First-principles data

[DFT-r2SCAN] ZrNbO3N (#4): magnetic moment = 0.00 μB per formula unit
[r2SCAN+rVV10] Ag2ScIn2TaS8 (#17): magnetic moment = 0.00 μB per formula unit
[DFT-PBE] LuTcMnAl (#216): magnetic moment = 0.00 μB per formula unit
[DFT-PBE] Mn3Fe3Si2 (Im-3m): magnetic moment = 11.50 μB per formula unit
[DFT-r2SCAN] Ti(CO3)2 (#148): magnetic moment = 0.00 μB per formula unit
[PBEsol+SOC] CrFe2Ir9 (#164) (remark: another spin order may be lower): magnetic moment = 6.85 μB per formula unit
[DFT-r2SCAN] IrCo4Ag (#156) (remark: another spin order may be lower): magnetic moment = 7.78 μB per formula unit
[vdW-DF3-opt2] Bi8Te (#62): magnetic moment = 0.00 μB per formula unit